formula & symmetry & case & theory & remark & result & lab value \\
\hline
Co$_2$TbB$_2$ & I4/mmm & - & r2SCAN & - & reflectivity at 450 nm 41 %; reflectivity at 550 nm 49 %; reflectivity at 633 nm 50 %; reflectivity at 650 nm 51 % & - \\
Sn$_3$Y$_{10}$Te$_3$ & P$\bar{6}$2m & - & r2SCAN & - & formation energy -0.99 eV atom⁻¹ & - \\
CdO & R3m & at 300 K & r2SCAN & - & κ$_{ph}$ ∥ a 11 W/(m K); lattice contribution to the b-axis thermal conductivity 11 W/(m K); c-axis lattice thermal conductivity 12 W/(m K) & - \\
SrBi$_2$O$_6$Te & R3 & - & r2SCAN & - & formation energy relative to the convex hull 106 meV per atom; atomization energy per atom 4.16 eV atom⁻¹; ρ 6.92 g/cc; ΔE$_f$ with SOC -1.495 eV atom⁻¹ & - \\
BaHgS2 & Pmc21 & - & r2SCAN & - & ρ 5.87 g/cc; formation energy with respect to competing phases -31 meV per atom; atomization energy per atom 3.49 eV atom⁻¹ & density 5.92 g/cm³ (measured density) \\
IrLa$_3$Sr & Imma & - & r2SCAN & - & C$_{abs}$/V of a small sphere in water (400–700 nm) 22 μm²/μm³; C$_{abs}$/V of a small sphere in water (700–1350 nm) 6.6 μm²/μm³ & - \\
Al$_4$ZnAu$_3$La$_2$ & P$\bar{4}$m2 & - & r2SCAN & - & atomic volume 20.6 A^3/atom & - \\
I4/mmm NbGa3(101) on Pnma GeSe(100) & - & - & r2SCAN+rVV10 & this method failed a lab check: work of separation & work of separation W$_{sep}$ 1.46 J/m² & - \\
Y6GeTe3Se2 & C2/m & - & HSE06 & - & computed energy gap 0.00 eV & - \\
Cs4AgBi & C2/c & - & r2SCAN & - & Cs 5p electron count per atom (filled states) 6.0; band center ε_5p − E$_{VBM}$ of occupied Cs states -10.31 eV; Ag 4d electron count per atom (filled states) 10; band center ε_4d − E$_{VBM}$ of occupied Ag states -4.23 eV; Bi 6s electron count per atom (filled states) 1.9; band center ε_6s − E$_{VBM}$ of occupied Bi states -9.09 eV & - \\
Sn$_4$CoOs & I422 & - & PBEsol & - & atomic volume 18.6 A^3/atom & - \\
MnKGeF$_5$ & C2/c & - & r2SCAN+U & - & effective mass of electrons at an angle of 3° to the crystallographic c axis 0.77 mₑ; b-axis electron effective mass 15 mₑ; m$_e$* at 3° from the (100) plane normal 24 mₑ & - \\
GaZr$_5$HfSb$_2$ & Amm2 & - & r2SCAN & - & density of electronic states g(E) within roughly 0.4 eV on either side of the Fermi level 0.407 states/eV per atom & - \\
junction between β-Ga$_2$O$_3$ and β-AlGaO$_3$ (substrate: β-Al$_{0.25}$Ga$_{1.75}$O$_3$(010)) & - & - & a dielectric-dependent hybrid + spin-orbit coupling & - & conduction-band edge of the second layer above that of the first layer 1.079 eV; computed band gap of the first layer 5.107 eV; computed band gap of the second layer 6.194 eV & - \\
FeCo2Sn & P4/mmm & - & r2SCAN & - & density of electronic states g(E) within roughly 0.2 eV on either side of the Fermi level 0.241 states/eV per atom; average Fermi velocity 6.616 10⁵ m/s; spin polarization ratio near the Fermi energy 19.42 %; maximum local spin moment 3.162 μB & - \\
SnMo$_2$Ti & Ama2 & - & r2SCAN & - & second-order elastic constant C$_{44}$ 118 GPa; second-order elastic constant C$_{55}$ 72.7 GPa; second-order elastic constant C$_{66}$ 77.0 GPa & - \\
GaV$_4$C$_3$ & P6$_3$/mmc & (10$\bar{1}$0) face, terminated by Ga (out of V$_2$GaC$_2$) over 2 V (out of V$_4$C$_2$), 2 C (out of V$_2$GaC$_2$), V$_2$Ga (out of V$_2$GaC$_2$), V$_2$C$_2$ (out of V$_4$C$_2$), V$_2$C$_2$ (out of V$_2$GaC$_2$) and V$_2$GaC$_2$ & r2SCAN & - & electron work function 4.23 eV & - \\
Ir$_2$MgLa$_2$ & P4/mbm & - & r2SCAN & - & V$_{zz}$(La) -6.48 ×10²¹ V/m²; La quadrupolar coupling magnitude 32.3 MHz; position of the highest-frequency peak in the lanthanum NQR spectrum 6.62 MHz; V$_{zz}$(Mg) 1.82 ×10²¹ V/m²; electric field gradient asymmetry η at the magnesium nucleus 0.00 & - \\
TlBS$_3$ & P2$_1$/c & - & r2SCAN & - & incompressibility 22 GPa & - \\
In$_3$ZnMg$_4$Ba$_2$ & P$\bar{4}$m2 & - & r2SCAN & - & shortest Mg–In bond length 2.86 Å; shortest Mg–Zn bond length 2.86 Å; shortest Ba–In bond length 3.78 Å & - \\
ZnTl$_2$RbCl$_5$ & I4/mcm & - & r2SCAN+rVV10 & - & mean atoms-in-molecules (AIM) basin volume for Rb 27.3 Å3; mean atoms-in-molecules (AIM) basin volume for Tl 28.9 Å3; mean atoms-in-molecules (AIM) basin volume for Zn 12.1 Å3; mean atoms-in-molecules (AIM) basin volume for Cl 30.4 Å3 & - \\
Pt2CuZn8 & Immm & - & r2SCAN & - & PDOS(E$_F$) of platinum 5d orbitals per eV per atom of Pt 0.16; PDOS(E$_F$) of copper 3d orbitals per eV per atom of Cu 0.067; PDOS(E$_F$) of zinc 3d orbitals per eV per atom of Zn 0.006 & - \\
AgPd$_6$Ba$_2$Sb & C2/m & - & r2SCAN & - & Sb 5s electron count per atom (filled states) 1.6; E$_F$-referenced center of mass of the occupied Sb 5s partial DOS -10.15 eV; Sb 5p electron count per atom (filled states) 3.5; E$_F$-referenced center of mass of the occupied Sb 5p partial DOS -3.67 eV & - \\
inverse perovskite BaLiF$_3$ & - & - & r2SCANh & - & computed direct gap E$_g$^dir 8.43 eV & band gap 9.8 eV \\